DFT results

hexagonal In3 Zr4 (P6/mmm) was studied in optB88-vdW, where its cell volume V (Z = 1) equals 155.7 Å³.
monoclinic Ca1 Ge2 O7 Ti1 (C2) was studied in MACE-MPA-0 (machine-learned potential), where its cell volume V (Z = 2) equals 281.9 Å³.
trigonal Ge2 S5 Sb1 Sc1 (P3m1) was studied in vdW-DF-C09, where its cell volume V equals 190.1 Å³ and its number of atoms in the cell equals 9.
Within PBEsol, orthorhombic Pd3 Pt2 (Immm) is found to have a cell volume V (Z = 2) of 145.8 Å³ and a volume per atom of 14.58 Å³.